| Crystal | Space group | Theory | Result |
|---|---|---|---|
| calcium nickel boride Ca3Ni7B2 | R-3m | r2SCAN | rms displacement of Ca along c at 298 K 0.085 Å; Ca RMS displacement ⊥ c at 298 K 0.090 Å; rms displacement of Ni along c at 298 K 0.074 Å; Ni RMS displacement ⊥ c at 298 K 0.074 Å; rms displacement of B along c at 298 K 0.078 Å; B RMS displacement ⊥ c at 298 K 0.080 Å |
| copper(II) thiocyanate (Cu(SCN)2) | P-1 | r2SCAN+rVV10 | Cu a-axis RMS displacement at 298 K 0.179 Å; b-axis RMS displacement of Cu at 298 K 0.120 Å; rms displacement of Cu along c at 298 K 0.179 Å; C a-axis RMS displacement at 298 K 0.159 Å; b-axis RMS displacement of C at 298 K 0.123 Å; rms displacement of C along c at 298 K 0.156 Å |
| Zr2Se3S3 | Pm | r2SCAN+rVV10 | Zr a-axis RMS displacement at 298 K 0.087 Å; b-axis RMS displacement of Zr at 298 K 0.069 Å; rms displacement of Zr along c at 298 K 0.090 Å; Se a-axis RMS displacement at 298 K 0.091 Å; b-axis RMS displacement of Se at 298 K 0.089 Å; rms displacement of Se along c at 298 K 0.095 Å |
| bismuth tin telluride Bi4SnTe7 | P-3m1 | r2SCAN+rVV10 | rms displacement of Bi along c at 298 K 0.132 Å; Bi RMS displacement ⊥ c at 298 K 0.112 Å; rms displacement of Sn along c at 298 K 0.130 Å; Sn RMS displacement ⊥ c at 298 K 0.115 Å; rms displacement of Te along c at 298 K 0.114 Å; Te RMS displacement ⊥ c at 298 K 0.102 Å |
| Ca2MnAs2 | Ibam | r2SCAN | Ca a-axis RMS displacement at 298 K 0.118 Å; b-axis RMS displacement of Ca at 298 K 0.107 Å; rms displacement of Ca along c at 298 K 0.100 Å; Mn a-axis RMS displacement at 298 K 0.092 Å; b-axis RMS displacement of Mn at 298 K 0.103 Å; rms displacement of Mn along c at 298 K 0.090 Å |
| MnFeP4O12 | C2/c | r2SCAN+U | P a-axis RMS displacement at 298 K 0.085 Å; b-axis RMS displacement of P at 298 K 0.080 Å; rms displacement of P along c at 298 K 0.095 Å; O a-axis RMS displacement at 298 K 0.116 Å; b-axis RMS displacement of O at 298 K 0.124 Å; rms displacement of O along c at 298 K 0.118 Å |
| rhenium dioxide trifluoride (ReO2F3) | P2_1/c | r2SCAN+rVV10 | Re a-axis RMS displacement at 298 K 0.121 Å; b-axis RMS displacement of Re at 298 K 0.104 Å; rms displacement of Re along c at 298 K 0.114 Å; O a-axis RMS displacement at 298 K 0.162 Å; b-axis RMS displacement of O at 298 K 0.130 Å; rms displacement of O along c at 298 K 0.146 Å |
| delafossite CuScO2 | R-3m | r2SCAN | rms displacement of Cu along c at 298 K 0.066 Å; Cu RMS displacement ⊥ c at 298 K 0.140 Å; rms displacement of Sc along c at 298 K 0.094 Å; Sc RMS displacement ⊥ c at 298 K 0.064 Å; rms displacement of O along c at 298 K 0.070 Å; O RMS displacement ⊥ c at 298 K 0.080 Å |
| barium calcium antimonide BaCa2Sb2 | P-3m1 | r2SCAN+rVV10 | rms displacement of Ba along c at 298 K 0.111 Å; Ba RMS displacement ⊥ c at 298 K 0.118 Å; rms displacement of Ca along c at 298 K 0.118 Å; Ca RMS displacement ⊥ c at 298 K 0.114 Å; rms displacement of Sb along c at 298 K 0.113 Å; Sb RMS displacement ⊥ c at 298 K 0.107 Å |
| yttrium carbide Y3C | Immm | r2SCAN+rVV10 | Y a-axis RMS displacement at 298 K 0.086 Å; b-axis RMS displacement of Y at 298 K 0.087 Å; rms displacement of Y along c at 298 K 0.090 Å; C a-axis RMS displacement at 298 K 0.091 Å; b-axis RMS displacement of C at 298 K 0.088 Å; rms displacement of C along c at 298 K 0.095 Å |
| cobalt nickel silicide CoNiSi | Pnma | r2SCAN | Co a-axis RMS displacement at 298 K 0.061 Å; b-axis RMS displacement of Co at 298 K 0.067 Å; rms displacement of Co along c at 298 K 0.070 Å; Ni a-axis RMS displacement at 298 K 0.076 Å; b-axis RMS displacement of Ni at 298 K 0.064 Å; rms displacement of Ni along c at 298 K 0.063 Å |
| cesium cobalt fluoride CsCoF3 | C2/m | r2SCAN+U | F a-axis RMS displacement at 298 K 0.119 Å; b-axis RMS displacement of F at 298 K 0.120 Å; rms displacement of F along c at 298 K 0.120 Å |